{"formula": "Pt₃Ge₂", "sg": "No. 63", "xc": "r²SCAN", "formation energy [eV/atom]": -0.43}